formula & space group & system & method & acoustic-phonon share of the inverse hole mobility 1/μ$_h$ (nearest 5%) [%] & density of states effective mass m*$_d$ of holes from HSE06 bands [m₀] \\
\hline
AgAlTe$_2$ & P$\bar{4}$m2, no. 115 & carriers: holes & PBEsol, with HSE06's band energies & 5 & 0.35 \\